DFT results

Au2ZnGeTe4 (space group I-4) / DFT (r2SCAN) / unit-cell volume (16 atoms): 478.4 Å³
AlGaP₂ (space group P3m1) / PET-OMat-S+D3(BJ) (machine-learned potential) / unit-cell volume (4 atoms): 80.94 Å³
HgMg₃O₆Zn₂ (space group C2) / PBE+U+D3(BJ) / unit-cell volume (24 atoms): 307.2 Å³
GeSbTe (space group R-3m) / rev-vdW-DF2 / unit-cell volume (hexagonal axes, 18 atoms): 544.0 Å³ / volume per atom: 30.22 Å³